DFT results

When Co4Fe8Te3Se9 (Pm) is calculated with r2SCAN, the calculated density is 5.32 g cm⁻³, the decomposition energy (negative if stable) is 39 meV atom⁻¹ and the atomisation energy per atom is 3.88 eV per atom. When XA-type Fe2CoSi is calculated with r2SCAN, the calculated density is 7.67 g cm⁻³, the decomposition energy (negative if stable) is 13 meV atom⁻¹, the atomisation energy per atom is 4.99 eV per atom and the electronic DOS g(EF) is 0.55 per eV per atom. When silicon magnesium oxynitride glass (Mg/(Si+Mg) = 0.32, N/(N+O) = 0.4) is calculated with r2SCAN+rVV10 (remark: a learned potential made the glass), the mass density (ρ) is 2.801 g cm⁻³, the elastic modulus (E) is 140.372 GPa, the mean cationic coordination number ⟨CN⟩ is 4.209, the mean bond distance is 1.825 Å and the formation energy is -2.173 eV per atom. We ran r2SCAN on monoclinic SrBiO3 (P21/c) and found that its calculated density is 7.39 g cm⁻³, its decomposition energy (negative if stable) is -3 meV atom⁻¹ and its atomisation energy per atom is 4.52 eV per atom. When ScIrO4 (P21/c) is calculated with r2SCAN, the calculated density is 7.46 g cm⁻³, the decomposition energy (negative if stable) is 29 meV atom⁻¹ and the atomisation energy per atom is 5.81 eV per atom. When Al0.29Hf0.28Y0.22Zr0.21O1.745 glass is calculated with r2SCAN+rVV10 (remark: a learned potential made the glass), the mass density (ρ) is 6.17 g cm⁻³. When Tl2Ag2HfTe4 (P42/mcm) is calculated with r2SCAN+rVV10, the calculated density is 7.49 g cm⁻³ and the atomisation energy per atom is 3.53 eV per atom. When AuMo2N3 (P-6m2) is calculated with r2SCAN, the calculated density is 10.59 g cm⁻³, the decomposition energy (negative if stable) is 78 meV atom⁻¹, the atomisation energy per atom is 5.20 eV per atom and the electronic DOS g(EF) is 0.32 per eV per atom.